Calculated properties

compound	symmetry	method	result	expt.
europium iridium antimonide (EuIrSb)	Pnma	r2SCAN	crystal density 11.50 g/cm^3; energy above the convex hull of competing phases 3 meV atom⁻¹; E_coh 4.76 eV/atom; N(EF) 0.84 per eV per atom	-
niobium gallium carbide (Nb2Ga2C)	R-3m	r2SCAN	crystal density 7.17 g/cm^3; E_coh 5.70 eV/atom; N(EF) 0.40 per eV per atom	-
sodium copper arsenide (Na2CuAs)	Cmcm	r²SCAN+rVV10	crystal density 3.76 g/cm^3; energy above the convex hull of competing phases -28 meV atom⁻¹; E_coh 2.81 eV/atom	-
cadmium hydroxide chloride (Cd(OH)Cl)	P3m1	r²SCAN+D4	crystal density 4.60 g/cm^3; energy above the convex hull of competing phases 6 meV atom⁻¹	-
wurtzite zinc telluride	-	PBE	crystal density 5.43 g/cm^3; energy above the convex hull of competing phases 6 meV atom⁻¹; E_coh 2.22 eV/atom	ZnTe (F-43m): cohesive energy 104.6 kcal/mol; ZnTe (zincblende, F-43m): density 5.7 g/cm³
copper manganese oxide (Cu2Mn3O8)	R3m	r²SCAN+U	crystal density 5.06 g/cm^3; energy above the convex hull of competing phases 50 meV atom⁻¹	Cu2Mn3O8 (monoclinic, C2/m): density 5.23 g/cm³ (single crystal, directly measured density, not X-ray)
K2SnGeF6	Pm	rev-vdW-DF2	crystal density 3.30 g/cm^3; energy above the convex hull of competing phases 14 meV atom⁻¹	-
Ag1 F6 H1 Ni1	P-1	r²SCAN+U	crystal density 4.23 g/cm^3; energy above the convex hull of competing phases -4 meV atom⁻¹	-
gallium mononitride (GaN)	P63/mmc	PBE	crystal density 6.953 g/cm^3; mean distance to the closest neighbouring atom 2.155 angstrom; a 3.009 angstrom; unit-cell parameter c 5.101 angstrom; d_min(Ga–any atom) 2.155 angstrom	GaN (wurtzite, P63mc): density 6.1 g/cm³ (300 K)
calcium chromium nitride (Ca3CrN3)	R-3	r²SCAN+rVV10	crystal density 3.35 g/cm^3; energy above the convex hull of competing phases 12 meV atom⁻¹; E_coh 4.67 eV/atom	-
La1 O6 Sb1 Sn1	P312	r2SCAN	crystal density 6.13 g/cm^3; energy above the convex hull of competing phases -8 meV atom⁻¹; E_coh 5.33 eV/atom	-
As1 S1 Zr1	P4/nmm	r2SCAN	crystal density 5.96 g/cm^3; energy above the convex hull of competing phases 133 meV atom⁻¹; N(EF) 0.41 per eV per atom	-